Compound & Space group & System & Functional & Remark & Formation energy [eV] \\
\hline
rhombohedral CaBi2ZrO6 & R3, #146 & neutral zirconium-on-bismuth antisite (ZrBi) (site 2 of 2), supercell size: 30 atoms, reference: pure elements & SevenNet-0+D3(BJ) (machine-learned potential) & - & -4.7 \\
trigonal Pd2P & P31m, #157 & neutral hydrogen in an interstitial position (H_i), 27-atom cell, P-rich growth conditions & AM05 & doubtful: it includes the strain energy of another functional's geometry & 0.7 \\
rhombohedral Cs3PS3 & R3m, #160 & neutral sulfur vacancy (VS), supercell size: 28 atoms, reference: pure elements & r²SCAN & - & 2.5 \\
orthorhombic Ba4Ag3Cu & Pmm2, #25 & neutral silver-on-copper antisite (AgCu), supercell size: 32 atoms, reference: pure elements & r²SCAN & - & -0.6 \\
cubic Ba2CdTeO6 & Fm-3m, #225 & neutral barium vacancy (VBa), supercell size: 30 atoms, reference: pure elements & SevenNet-l3i5 (machine-learned potential) & - & 8.5 \\
CaLu2Po4 & P2/m & neutral Lu vacancy (site 2 of 2), 28-atom cell, from the pure elements & AM05 & doubtful: it includes the strain energy of another functional's geometry & 3.7 \\
orthorhombic LaOs2B2 & Fddd, #70 & neutral xenon in an interstitial position (Xe_i), supercell size: 30 atoms, reference: pure elements & PBEsol & - & 9.4 \\
monoclinic VNbO4 & Cm, #8 & neutral vanadium vacancy (Vac_V) (5-fold site), supercell size: 36 atoms, reference: pure elements & HSE06 & doubtful: it includes the strain energy of another functional's geometry & 3.5 \\
hexagonal BaAu3Bi3 & P63/m, #176 & neutral barium-on-bismuth antisite (BaBi), supercell size: 28 atoms, reference: pure elements & MS1 & doubtful: it includes the strain energy of another functional's geometry & -1.8 \\
trigonal LaYPd2Ga2 & P-3m1, #164 & neutral yttrium vacancy (VY), μ_Y at the Y-rich limit & r²SCAN & - & 3.0 \\
V5Se4 & C2/m & neutral V vacancy, site 4i at 0.41 0 0.07, V-rich & r²SCAN & - & 0.5 \\
trigonal Hf2(CN2)N2 & P-3m1, #164 & neutral nitrogen vacancy (VN), 2c position, (x, y, z) = (0, 0, 0.15), nitrogen-rich environment & r²SCAN & - & 3.5 \\
trigonal Sr3TaTi2O9 & P-3m1, #164 & neutral oxygen vacancy (VO) (next to 2 Ti), supercell size: 30 atoms, reference: pure elements & r²SCAN & - & 6.7 \\
PdSnS4 & C2/m & neutral S interstitial, 36-atom cell, from the pure elements & LDA & doubtful: it includes the strain energy of another functional's geometry & 0.9 \\
tetragonal ScHf4In5 & P4/mmm, #123 & neutral indium-on-scandium antisite (InSc), supercell size: 40 atoms, reference: pure elements & PBEsol & - & 0.8 \\
trigonal LuAuAl & P31m, #157 & neutral lutetium vacancy (VLu), supercell size: 27 atoms, reference: pure elements & HSE06 & doubtful: it includes the strain energy of another functional's geometry & 3.4 \\